* Ta$_{2}$Ni$_{7}$ intermetallic [C2/m, No. 12]: DFT (r2SCAN) 5d-projected electron count per Ta site in the occupied bands 4.1, occupied Ta 5d band centre relative to E$_{F}$ -3.09 eV, 3d-projected electron count per Ni site in the occupied bands 8.8, occupied Ni 3d band centre relative to E$_{F}$ -2.25 eV
* Pd$_{7}$Al$_{2}$Sn intermetallic [I4/mmm, No. 139]: DFT (r2SCAN) volume-normalized absorption cross section of a small nanosphere in water (400–700 nm) 19 μm²/μm³, volume-normalized absorption cross section of a small nanosphere in water (700–1350 nm) 4.2 μm²/μm³
* barium lanthanum oxide (Ba$_{3}$LaO$_{4}$) [I4/mmm, No. 139]: MACE-MPA-0 (machine-learned potential) wavenumber of the lowest-lying optical phonon at the Brillouin zone centre (negative if imaginary) -163.4 1/cm
* strontium niobium oxide (SrNb$_{4}$O$_{11}$) [P6$_{3}$22, No. 182]: DFT (r2SCAN) (remark: has imaginary modes) largest imaginary phonon frequency -28 1/cm, maximum phonon frequency 882 1/cm
* Ni$_{3}$Mn$_{2}$WP$_{6}$O$_{24}$ [P1, No. 1]: r²SCAN+U E$_{hull}$ 110 meV/atom, ρ$_{calc}$ 3.93 g/cm³
* Ca$_{5}$AuSn$_{4}$ intermetallic [P4/mmm, No. 123]: DFT (r2SCAN) Im ε$_{inter}$ at ħω = 0.5 eV 41, Im ε$_{inter}$ at ħω = 0.75 eV 29, Im ε$_{inter}$ at ħω = 1 eV 21, Im ε$_{inter}$ at ħω = 1.25 eV 22, Im ε$_{inter}$ at ħω = 1.5 eV 13, Im ε$_{inter}$ at ħω = 2 eV 9.3
* Tm$_{6}$SeO$_{12}$ [R$\bar{3}$, No. 148]: DFT (r2SCAN) minimum selenium–oxygen bond distance d$_{min}$ 1.84 angstrom, minimum thulium–oxygen bond distance d$_{min}$ 2.13 angstrom
* TaNb intermetallic [Pm$\bar{3}$m, No. 221]: DFT (r2SCAN) net magnetic moment μ 0.00 Bohr magnetons per atom